First-principles data

YCuF6 (R-3) was studied in r2SCAN meta-GGA, where its isochoric heat capacity (50 K) equals 35.2 J/(mol K), its isochoric heat capacity (100 K) equals 83.2 J/(mol K), its isochoric heat capacity (200 K) equals 141.6 J/(mol K), its isochoric heat capacity (298 K) equals 168.0 J/(mol K), its isochoric heat capacity (600 K) equals 190.4 J/(mol K) and its isochoric heat capacity (1000 K) equals 196.0 J/(mol K).

K4Fe2O5 (P2_1/c) was studied in r2SCAN+U, where its isochoric heat capacity (50 K) equals 55 J/(mol K), its isochoric heat capacity (100 K) equals 129 J/(mol K), its isochoric heat capacity (200 K) equals 202 J/(mol K), its isochoric heat capacity (298 K) equals 233 J/(mol K), its isochoric heat capacity (600 K) equals 262 J/(mol K) and its isochoric heat capacity (1000 K) equals 270 J/(mol K).